Simulation summary

Within r2SCAN, AgCuTi<sub>2</sub> [P4/mmm] is found to have a V/N of 15.4 Å³ per atom.